Calculated properties

## LaTaRu₂ in P4/mmm, #123
DFT (r2SCAN) results
formation energy per atom: -0.28 eV per atom

## MgScAlO₄ in Imma, #74
DFT (r2SCAN) results
formation energy per atom: -3.35 eV per atom

## Rh4CuGa5 in P4/mmm
DFT (r2SCAN) results
formation energy per atom: -0.58 eV per atom

## Ta₃GaN in Pm3̄m, #221
DFT (r2SCAN) results
formation energy per atom: -0.37 eV per atom

## C₆H₂₃N₃NiO₇Se in P1̄, #2
r²SCAN+rVV10 results
formation energy per atom: -0.54 eV per atom

## Hf2RhNiCu2Al2 in P-4m2
r²SCAN+rVV10 results
formation energy per atom: -0.59 eV per atom

## BeGa₂SiN₄ in I4̄2m, #121
PET-OMat-S (machine-learned potential) results
formation energy per atom: -0.85 eV per atom

## SiNF₇ in R3m, #160
r²SCAN+rVV10 results
formation energy per atom: -2.11 eV per atom

## MgHgCd₂Te₄ in R3m, #160
DFT (PBEsol) results
formation energy per atom: -0.43 eV per atom

## Sr₂AgF₆ in Cmce, #64
DFT (r2SCAN) results
formation energy per atom: -3.28 eV per atom

## Rb₂NbOF₅ in I4mm, #107
DFT (r2SCAN) results
formation energy per atom: -3.23 eV per atom

## Sn2As2Te5 in P-3m1
vdW-DF-cx results
formation energy per atom: -0.12 eV per atom

## Zn₂CdAl₂Se₆ in P1, #1
DFT (LDA) results
remark: doubtful: it includes the strain energy of another functional's geometry
formation energy per atom: -0.69 eV per atom

## Sc4O4I3Br in Cm
SevenNet-0+D3(BJ) (machine-learned potential) results
formation energy per atom: -2.84 eV per atom

## BaAgGe2 in Cmcm
DFT (r2SCAN) results
formation energy per atom: -0.42 eV per atom

## Hf₂WPt in P4/mmm, #123
hybrid DFT (HSE06) results
formation energy per atom: -0.56 eV per atom

## AlPSe₂S₂ in P222, #16
r²SCAN+rVV10 results
formation energy per atom: -0.55 eV per atom

## Cs₂TlCu₂Cl₆ in C2/m, #12
r²SCAN+U+rVV10 results
formation energy per atom: -1.36 eV per atom

## Sr₆Ca₂N₄Se in R3m, #160
WC results
remark: doubtful: it includes the strain energy of another functional's geometry
formation energy per atom: -1.06 eV per atom

## EuYCl₄ in C2/c, #15
r²SCAN+rVV10 results
formation energy per atom: -2.59 eV per atom

## TaNb₆Co₆ in R3̄m, #166
MS-PBEl results
remark: doubtful: it includes the strain energy of another functional's geometry
formation energy per atom: -0.20 eV per atom

## La6AuGe2 in Immm
DFT (r2SCAN) results
formation energy per atom: -0.63 eV per atom

## MgScAg₂ in Fm3̄m, #225
rSCAN results
formation energy per atom: -0.28 eV per atom

## Cu₃GeSe₄ in I4̄2m, #121
DFT (r2SCAN) results
formation energy per atom: -0.31 eV per atom